## orthorhombic Mn₂Pt₅Zn in Pbam, No. 55
r²SCAN results
unit cell volume: 235.7 Å³
number of atoms in the cell: 16

## hexagonal La₅Cr₃P in P6₃/mcm, No. 193
PBE results
cell volume V (18 atoms): 523.3 Å³

## orthorhombic CoAgAlSb in Pmn2₁, No. 31
PBE results
unit-cell volume: 137.7 Å³
number of atoms in the cell: 8

## orthorhombic NiSn₄ in Fmmm, No. 69
HSE06 results
unit cell volume (20 atoms): 470.0 Å³
volume per atom: 23.50 Å³

## ZnGa2 in P4/mmm
PET-MAD-S 1.6 (machine-learned potential) results
conventional cell volume (3 atoms): 51.35 Å³

## rhombohedral Ag₂In in R3m, No. 160
PET-OMAD-S (machine-learned potential) results
volume of the conventional unit cell (hexagonal axes): 167.8 Å³
number of atoms in the cell: 9

## tetragonal Y₃Fe₂Cd in P4/mmm, No. 123
PBEsol results
unit cell volume: 124.4 Å³
number of atoms in the cell: 6
volume per atom: 20.73 Å³

## γ′-Ni₃Al in Pm3̄m, No. 221
r²SCAN results
unit cell volume (4 atoms): 43.84 Å³
volume per atom: 10.96 Å³

## cubic TiAgCu₄ in F4̄3m, No. 216
PET-OMAD-S (machine-learned potential) results
cell volume V: 309.7 Å³
number of atoms in the cell: 24

## tetragonal YAg₂Al₂ in P4/nmm, No. 129
r²SCAN results
unit cell volume: 197.6 Å³
number of formula units Z: 2

## Hf5SnN6 in C2/m
MACE-MPA-0 (machine-learned potential) results
unit cell volume: 290.8 Å³
number of formula units Z: 2
volume per atom: 12.12 Å³

## triclinic C₂₄H₁₂B₂N₄S₄ in P1̄, No. 2
PBEsol+D3(BJ) results
volume of the conventional unit cell (46 atoms): 529.2 Å³
volume per atom: 11.50 Å³